Calculated properties

Formula, Space group, Case, Theory, Distance from lithium to the furthest atom in its first coordination sphere [Å], Relative change in the (001) interplanar spacing [%]
orthorhombic Li₃Cl₂At, Imm2, under biaxial strain of +2.4% in the (001) plane, r²SCAN, 2.424, -4.548